Simulation summary

Within r2SCAN+rVV10, GeTeSe (Immm) is found to have a dNN(Ge–Se) of 2.42 Å and a dNN(Ge–Te) of 2.60 Å. BeMgSi2As4 (I-4) was studied in r2SCAN, where its powder SHG coefficient equals 41.4 pm/V, its largest second-harmonic generation d coefficient for all-parallel polarisations equals 56.6 pm/V and its Miller's delta equals 0.070 pm/V. Within r2SCAN, YCe2N3 (Immm) is found to have an electronic density of states at the Fermi level N(EF) of 0.74 per eV per atom. The Va(Sr) defect in antiferrodistortive TiSrO3 was studied in r2SCAN with HSE06 band edges (remark: further charges may be stable; By its imaginary polar vibration the perfect crystal would distort at 0 K, and these numbers are for the undistorted form), where its E_ZPL (electron capture, initial charge +2) equals 2.87 eV and its relaxation energy for electron capture in charge state +2 equals 3.12 eV. Within r2SCAN with spin–orbit coupling, KCsC4N6 (C2/c) is found to have a spin-splitting energy ΔE (VB) of 0.00 meV, a valence-band spin-splitting strength αv of 0.00 eV Å, a CB spin splitting of 0.00 meV and a spin-splitting coefficient α for conduction electrons of 0.00 eV Å. Within r2SCAN+rVV10, In5CuSe8 (C2) is found to have a hole effective mass along a of 0.40 m_0, a hole effective mass along b of 1.4 m_0 and a hole effective mass along c of 6.1 m_0. rock-salt NdS (100) on top of FeB-type ZrGe (110) was studied in r2SCAN+rVV10, where its ideal work of separation equals 1.21 J/m², its minimum interfacial distance equals 2.63 Å and its V_CPD equals -1.29 eV. Within r2SCAN, Hg2RbFr2F7 (I4/mmm) is found to have an in-plane (ab) hole effective mass of 1.2 m_0. Within HSE06+D3, Bi4CdSe7 (P-3m1) is found to have a magnetization M of 0.00 μ_B/atom. Within HSE06, the ZrHfCS (11-20) surface (R3m) (6.7 Å film) is found to have a density of states within about 0.2 eV of the Fermi energy of 0.308 states/eV per atom. Zr2CSe (R-3m) was studied in r2SCAN, where its ωp equals 2.52 eV, its Fermi-surface rms average of vF equals 4.08 ×10⁵ m/s, its product of resistivity and mean free path equals 35.8 ×10⁻¹⁶ Ω m², its minimum plasma energy ħω_p equals 0.94 eV, its highest plasma frequency ωp in any direction equals 3.01 eV and its figure of merit ρλ along the optimal transport axis equals 25.8 ×10⁻¹⁶ Ω m². PaPbLi2Br8 (P-1) was studied in HSE06, where its calculated VBM–CBM gap equals 3.22 eV. Au3Ag3Fr2S4 (P-1) was studied in DD-PBE0, where its calculated VBM–CBM gap equals 2.79 eV. The Br(Se) defect in epsilon-GaSe (site 2g at 0 0 0.35, in the growth that favours it most) was studied in r2SCAN+rVV10 with HSE06 band edges, where its formation energy in the +1 charge state with the Fermi level at the valence band maximum equals 0.16 eV, its formation energy in the 0 charge state with the Fermi level at the valence band maximum equals 1.34 eV and its formation energy in the -1 charge state with the Fermi level at the valence band maximum equals 2.62 eV. Within r2SCAN+rVV10, α-Bi2Ti4O11 (20-1) on top of orthorhombic Sr3P4 (010) is found to have an ideal work of separation of 0.91 J/m², a minimum interfacial distance of 2.31 Å and an interface dipole barrier of 0.53 eV. Within r2SCAN+rVV10, the C12H8Ca2O6 (011) surface (P21/c) (O (out of HO) termination above H, H (out of HO) and O) is found to have a surface energy of 0.46 J/m². Within r2SCAN+rVV10, Pb2As3O6Cl (Pnma) is found to have an E_f of -1.40 eV/atom. Fe2Pt5Co (I4/mmm) was studied in PBEsol, where its average volume per atom equals 13.8 A^3/atom. Ga3InBa (I-4m2) (+3% biaxial strain in the (001) plane) was studied in r2SCAN, where its wavenumber of the lowest-lying optical phonon at the Brillouin zone centre (negative if imaginary) equals 52.95 cm^-1. Fd-3m Si(110) on F-43m AlP(110) was studied in r2SCAN+rVV10 with HSE06 band edges (remark: this method missed its lab check), where its conduction band step from the substrate to the film equals -0.02 eV. Within MVS, RhKSe2 (R-3m) (+2% uniaxial strain along [0001], other dimensions held) is found to have an effective mass of electrons of 0.37 m_0. Within r2SCAN, La2Pt3Zn2 (Cmcm) is found to have an unscreened plasma energy of the conduction electrons of 2.96 eV, a minimum unscreened plasma energy over polarizations of 2.84 eV, a lowest plasmon energy of 12.67 eV, a Q_LSP (−ε′/ε″) at 633 nm of 0.17, a percentage of solar radiation absorbed by an opaque slab of 43 % and a visible light transmittance of a 10 nm film of 30 %. Within r2SCAN, Cd4BeS5 (I-4) (at 1 GPa) is found to have a wavenumber of the lowest-lying optical phonon at the Brillouin zone centre (negative if imaginary) of 62.21 cm^-1, a mean electronic dielectric constant ε∞ of 5.456, an isotropically averaged refractive index n(λ → ∞) of 2.336 and a birefringence (ne − no) of 0.009. Within r2SCAN, Al4ZnFe7 (P-3m1) is found to have a magnetization of 1.31 T.